DFT results

| Crystal | Symmetry | Functional | Result |
|---|---|---|---|
| GeSiO4 | I-4 | r2SCAN | highest zone-centre line's slope with pressure -8.61 cm⁻¹ per GPa; highest zone-centre line's Grüneisen parameter -0.23; highest Raman-active line's slope with pressure -8.61 cm⁻¹ per GPa; least Grüneisen parameter of a zone-centre line above 50 cm⁻¹ -0.23; bulk modulus under hydrostatic pressure 27 GPa |
| AcZnPO | P4/nmm | r2SCAN | highest zone-centre line's slope with pressure 3.91 cm⁻¹ per GPa; highest zone-centre line's Grüneisen parameter 0.64; highest Raman-active line's slope with pressure 4.92 cm⁻¹ per GPa; least Grüneisen parameter of a zone-centre line above 50 cm⁻¹ 0.64; bulk modulus under hydrostatic pressure 74 GPa; highest vibration at Γ, without the longitudinal shift 450 cm⁻¹ |
| thortveitite-type In2Ge2O7 | - | r2SCAN | highest zone-centre line's slope with pressure 5.41 cm⁻¹ per GPa; highest zone-centre line's Grüneisen parameter 0.78; slope with pressure of the highest Raman-active line 5.83 cm⁻¹ per GPa; least Grüneisen parameter of a zone-centre line above 50 cm⁻¹ -1.25; bulk modulus under hydrostatic pressure 147 GPa; highest vibration at Γ, without the longitudinal shift 1020 cm⁻¹ |